HSE predicts that K₂PtAs₂ (potassium platinum arsenide) (Cmcm) has a calculated minimum direct band gap of 0.87 eV.
r²SCAN gives Ca₃MgPd intermetallic (Pm-3m) a solar absorption efficiency of a flat surface of 25 %, a plasmonic FOM (−Re ε/Im ε) at 633 nm of 2.29, a reflectance (633 nm) of 80 %, a daylight transmittance at a film thickness of 10 nm of 57 %, an absolute reflectance anisotropy between polarizations at 633 nm of 0 points and a ⟨ε2^inter⟩ (λ = 800–2500 nm) of 31.2.
PBE0@PBE predicts that zinc-blende ZnS (F-43m) (-0.8% biaxial strain in the (001) plane) has a calculated smallest direct gap of 4.181 eV. As measured, unstrained ZnS (sphalerite, F-43m) has a band gap of 3.7 eV (0 K).
r²SCAN gives MAX-phase CGeV₂ a net spin moment of 0.00 μB per atom.